Computed values

* amorphous Sb₄₄Se₅₆: r²SCAN+rVV10 (remark: a learned potential made the glass) vibrational entropy at 300 K 5.47 k_B per atom, zero-point energy 21.3 meV atom⁻¹